Simulation summary

MgY₂Se₃, (001) thin film, thickness ≈ 9 Å, indices referred to the ordered cell, Sc substituted for the outermost Y | PBEsol+U | work function 2.5 eV